[r²SCAN] KBe₂B₃O₇ (C2/c, monoclinic), T/K = 600: frequency below which phonons contribute 50% of κL = 97 cm^-1, frequency below which phonons contribute 90% of κL = 650 cm^-1
[r²SCAN] AlTaO4 (Pbcn), at 600 K: frequency below which phonons contribute 50% of κL = 93 cm^-1, frequency below which phonons contribute 90% of κL = 325 cm^-1
[r²SCAN] Ba₅Ru₂O₉Br₂ (P6₃/mmc, hexagonal), T/K = 300: frequency below which phonons contribute 50% of κL = 42 cm^-1, frequency below which phonons contribute 90% of κL = 292 cm^-1
[r2SCAN+rVV10] alpha-Bi, T/K = 300: frequency below which phonons contribute 50% of κL = 34 cm^-1, frequency below which phonons contribute 90% of κL = 53 cm^-1
[r²SCAN] YSi₃ (I4/mmm, tetragonal), T/K = 300: frequency below which phonons contribute 50% of κL = 68 cm^-1, frequency below which phonons contribute 90% of κL = 173 cm^-1
[r²SCAN] Y2HfO5 (Pnma), at 600 K: frequency below which phonons contribute 50% of κL = 55 cm^-1, frequency below which phonons contribute 90% of κL = 177 cm^-1
[r²SCAN] CuSbO₃F (P1̄, triclinic), T/K = 300: frequency below which phonons contribute 50% of κL = 59 cm^-1, frequency below which phonons contribute 90% of κL = 188 cm^-1
[r²SCAN] NaLa2(CO3)3F (P-6m2), at 300 K: frequency below which phonons contribute 90% of κL = 181 cm^-1
[r2SCAN+rVV10] Ba₂MgBiSb (Cmc2₁, orthorhombic), T/K = 300: frequency below which phonons contribute 50% of κL = 28 cm^-1, frequency below which phonons contribute 90% of κL = 71 cm^-1
[r²SCAN] Ba₂Y(CO₃)₂F₃ (Pbcn, orthorhombic), T/K = 300: frequency below which phonons contribute 50% of κL = 41 cm^-1, frequency below which phonons contribute 90% of κL = 103 cm^-1
[r²SCAN] Co₄SnSe₈ (F4̄3m, cubic), T/K = 600: frequency below which phonons contribute 50% of κL = 45 cm^-1, frequency below which phonons contribute 90% of κL = 79 cm^-1
[r2SCAN+rVV10] α-V2O5 (Pmmn), at 600 K: frequency below which phonons contribute 50% of κL = 99 cm^-1, frequency below which phonons contribute 90% of κL = 611 cm^-1